crystal; space group; case; method; remark; best power factor with holes, as a mean over directions, by a model fitted to full matrix elements [μW/(cm K²)]
SnP2S6; R3; -; a model fitted to full electron-phonon transport (PBEsol, on bands fitted to HSE06's, with spin-orbit coupling); not converged; 9.0
rhombohedral WSe2; R3m; -; a model fitted to full electron-phonon transport (PBEsol, on bands fitted to HSE06's); -; 30
zinc-blende GaN; F-43m; -; a model fitted to full electron-phonon transport (PBEsol, on bands fitted to HSE06's, with spin-orbit coupling); -; 58
trigonal InGeS; P-3m1; carriers: holes; a model fitted to full electron-phonon transport (PBEsol, on bands fitted to HSE06's, with spin-orbit coupling); -; 8.8